First-principles data

r2SCAN+rVV10 predicts that Hg$_4$TeSe$_3$ (Pmn2$_1$) has a density of 7.97 g/cm³.